According to a dielectric-dependent hybrid + spin-orbit coupling, KTaO3/NaTaO3 on SrTiO3(001) (remark: this method failed a lab check: barrier for electrons) has a CBO (NaTaO₃ relative to KTaO₃) of 0.478 eV.